Calculated properties

* KAu2AsO4 (I-42m): SCAN average DOS within approximately ±0.4 eV of the Fermi level 0.201 states/eV per atom